## Tl2CuScCl6 in Fm-3m
r2SCAN results
density-of-states mass of the holes: 13.599 mₑ
holes' distance to the next band at their edge: 0.00 eV
ratio of the heavier carrier's mean mass to the lighter one's: 1.00
mean mass of the heavier carrier: 2.32 mₑ

## NaBiO2 in C2/c
PBE results
density-of-states mass of the holes: 0.953 mₑ
holes' distance to the next band at their edge: 0.64 eV